DFT results

VNiRh₂ (R-3m)
functional: PBEsol+DMFT at 600 K with a fixed double counting
magnetic ions' share of the states at the poorer edge of the gap by DMFT, taken as 0 if there is no gap or a wide band sets it: 0.00 %

HfNbMn3Al (P63mc), double counting: fixed, bands: r2scan, kelvin: 600
functional: r2SCAN+DMFT at 600 K with a fixed double counting
magnetic ions' share of the states at the poorer edge of the gap by DMFT, taken as 0 if there is no gap or a wide band sets it: 0.00 %

BaMoO3 (P63/mmc)
functional: PBEsol+DMFT at 600 K
magnetic ions' share of the states at the poorer edge of the gap by DMFT, taken as 0 if there is no gap or a wide band sets it: 0.00 %

Ti₃Mn₄Al (P4/mmm), double counting: fixed, bands: r2scan, kelvin: 600
functional: r2SCAN+DMFT at 600 K with a fixed double counting
magnetic ions' share of the states at the poorer edge of the gap by DMFT, taken as 0 if there is no gap or a wide band sets it: 0.00 %